DFT (r2SCAN) predicts that interstitial C in Ta2Pd9Ag [P4/mmm] has an interstitial carbon binding energy of -2.02 eV, a ΔV_rel(C_i) of 9.3 Å³ and a total magnetic moment of the cell with one extra C atom relative to the pristine cell of 0.00 μ_B.